DFT results

| formula | symmetry | system | method | remark | result |
|---|---|---|---|---|---|
| LaInWO6 | No. 163 | (10-12) surface plane, O-terminated, with 2 O beneath | r²SCAN | - | outer atoms move out from slab middle (O) 0.01 Å |
| SmCoSi2 | No. 63 | (010) surface plane, Si-terminated, with Sm beneath | r²SCAN | - | outer atoms move out from slab middle (Si) -0.27 Å |
| Ca2MgMoO6 | P21/c | (10-1) surface, ending in O over O | r²SCAN | - | outer atoms move out from slab middle (O) -0.03 Å |
| Co4Ga | No. 87 | (121) surface plane, Co4Ga-terminated, with Co4Ga beneath | r²SCAN | - | outer atoms move out from slab middle (Co) -0.08 Å; outer atoms move out from slab middle (Ga) 0.27 Å |
| BaNb2N4 | Cc | (010) surface, ending in N over Nb | r²SCAN | - | outer atoms move out from slab middle (N) -0.45 Å |
| Zr4CN | No. 74 | (011) surface plane, terminated by half a plane of N, with 4 Zr beneath | r²SCAN | - | outer atoms move out from slab middle (N) -0.30 Å |
| B2 MnRh | - | (110) surface plane, MnRh-terminated, with MnRh beneath | r²SCAN | - | outer atoms move out from slab middle (Mn) 0.07 Å; outer atoms move out from slab middle (Rh) -0.13 Å |
| Ru2O5 | No. 15 | (100) surface plane, O-terminated, with Ru beneath | r²SCAN | - | outer atoms move out from slab middle (O) 0.01 Å |
| YAu2GaAl | No. 129 | (112) surface plane, AuGa-terminated, with Y2Au2Al2 beneath | r²SCAN | - | outer atoms move out from slab middle (Ga) 0.11 Å; outer atoms move out from slab middle (Au) -0.41 Å |
| CaBe13 | Fm-3c | (100) surface, ending in half a plane of Ca over 2 Be | r²SCAN | - | outer atoms move out from slab middle (Ca) 0.01 Å |
| Ruddlesden–Popper NaPrTiO4 | - | (101) surface plane, terminated by O (out of TiO), with Ti (out of TiO) and 2 O beneath | r²SCAN | - | outer atoms move out from slab middle (O) 0.30 Å |
| Sc5Ag4Zn | P4/mmm | (110) surface, ending in Sc5Ag4Zn over Sc5Ag4Zn | r²SCAN | - | outer atoms move out from slab middle (Sc) 0.00 Å; outer atoms move out from slab middle (Ag) -0.18 Å; outer atoms move out from slab middle (Zn) -0.06 Å |
| RuSbS | P21/c | (010) surface, ending in SbS over Ru | r²SCAN | - | outer atoms move out from slab middle (Sb) 0.07 Å; outer atoms move out from slab middle (S) -0.03 Å |
| ordered Sr3BiAs0.5P0.5 | No. 14 | (10-1) surface plane, terminated by 2 Sr, with Sr beneath | r2SCAN+rVV10 | - | outer atoms move out from slab middle (Sr) -0.37 Å |
| ZrIn2 | No. 141 | (001) surface plane, In-terminated, with Zr beneath | r²SCAN | - | outer atoms move out from slab middle (In) 0.13 Å |
| ErNiSi3 | No. 65 | (010) surface plane, terminated by 2 Si, with Ni beneath | r²SCAN | - | outer atoms move out from slab middle (Si) 0.22 Å |
| CsSeCN | No. 62 | (100) surface plane, Se-terminated, with CsC beneath | r2SCAN+rVV10 | - | outer atoms move out from slab middle (Se) 0.00 Å |
| FeAlF5 | No. 71 | (010) surface plane, F-terminated, with FeAlF3 beneath | r2SCAN+U | - | outer atoms move out from slab middle (F) -0.04 Å |
| BaSrMgAsP | No. 36 | (010) surface plane, Ba-terminated, with P beneath | r2SCAN+rVV10 | - | outer atoms move out from slab middle (Ba) -0.26 Å |
| Zn2Ti3O8 | C2/m | (110) surface, ending in O over O and Zn | r²SCAN | - | outer atoms move out from slab middle (O) 0.00 Å |
| Bi3InS6 | No. 36 | (110) surface plane, S-terminated, with Bi beneath | r2SCAN+rVV10 | - | outer atoms move out from slab middle (S) -0.14 Å |
| inverse spinel NiGa2O4 | No. 91 | (001) surface plane, terminated by half a plane of Ga, with NiGaO4 beneath | r2SCAN+U | - | outer atoms move out from slab middle (Ga) -0.84 Å |
| Ta3N5 | No. 63 | (110) surface plane, terminated by 2 N, with N beneath | r²SCAN | - | outer atoms move out from slab middle (N) 0.00 Å |
| orthorhombic antiperovskite Ca3GeO | No. 62 | (121) surface plane, terminated by 4 Ca, with Ca beneath | r²SCAN | The ionisation energy lies outside the usual range, so it may be wrong | outer atoms move out from slab middle (Ca) -0.31 Å |